Simulation summary

crystal & space group & functional & result \\
\hline
SrRuO$_{3}$ (SRO) & C2/c & DFT-r2SCAN & mean Bader charge (Sr) 1.62 e; mean Bader charge (Ru) 1.78 e; mean Bader charge (O) -1.13 e \\
TaAgS$_{3}$ & Cmcm & DFT-r2SCAN & mean Bader charge (Ag) 0.46 e; mean Bader charge (Ta) 2.11 e; mean Bader charge (S) -0.86 e \\